Simulation summary

crystal & symmetry & system & functional & Seebeck coefficient at 900 K (doping 1e+18 per cm³) [μV/K] & Seebeck coefficient at 900 K (doping 1e+19 per cm³) [μV/K] & Seebeck coefficient at 900 K (doping 1e+20 per cm³) [μV/K] & Seebeck coefficient at 900 K (doping 1e+21 per cm³) [μV/K] \\
\hline
Sc$_{2}$Ir$_{5}$SiB$_{2}$ & P4/mbm & valence-band holes & HSE06 + spin-orbit coupling & -44 & -44 & -45 & -52 \\